Within r2SCAN+rVV10, BiCuOTe (No. 129) is found to have a unit cell volume of 153.7 Å³ and a number of atoms in the cell of 8.
Within DFT-PBEsol, CdRhPtBi (F-43m) is found to have a unit cell volume (Z = 4) of 290.2 Å³.
Within vdW-DF3-opt2, LaSbSe (No. 62) is found to have a volume of the conventional unit cell (Z = 4) of 339.8 Å³.
Within r2SCAN+rVV10, RbPb2Br5 (No. 140) is found to have a cell volume of 1016 Å³ and a number of atoms in the cell of 32.
GdLu2ScO6 (No. 2) was studied in DFT-PBE, where its unit cell volume (20 atoms) equals 281.6 Å³.
CsLaSTe (No. 160) was studied in DFT (r2SCAN), where its cell volume V (hexagonal axes, 12 atoms) equals 455.4 Å³.
Within DFT (r2SCAN), ZrTiSi3Se (Cmcm) is found to have a volume of the conventional unit cell of 399.4 Å³, a number of atoms in the cell of 24 and a volume per atom of 16.64 Å³.
AgGaO2 (I-42d) was studied in DFT (r2SCAN), where its conventional cell volume (Z = 4) equals 216.3 Å³.
YTi3N4 (No. 194) was studied in DFT (r2SCAN), where its unit cell volume (Z = 2) equals 168.1 Å³.
CaZn(CO3)2 (R-3) was studied in DFT-PBE, where its unit-cell volume (hexagonal axes, Z = 3) equals 334.2 Å³.
Within r2SCAN+rVV10, Cu3P4S3I3 (Pnma) is found to have a unit cell volume of 1334 Å³ and a number of formula units Z of 4.
In3N2As (No. 119) was studied in PET-OMAD-S (machine-learned potential), where its unit cell volume (12 atoms) equals 229.5 Å³.
Within DFT-PBEsol, MnNi3Zn4 (No. 123) is found to have a unit cell volume (8 atoms) of 94.70 Å³.
Within r2SCAN+D3(BJ), VW3 (No. 123) is found to have a unit cell volume of 60.17 Å³ and a number of atoms in the cell of 4.
Within DFT (r2SCAN), ZrAuGa (No. 187) is found to have a unit cell volume of 111.1 Å³ and a number of formula units Z of 2.
Li5Al6H2F2 (No. 166) was studied in r2SCAN+rVV10, where its conventional cell volume (hexagonal axes, Z = 3) equals 529.2 Å³.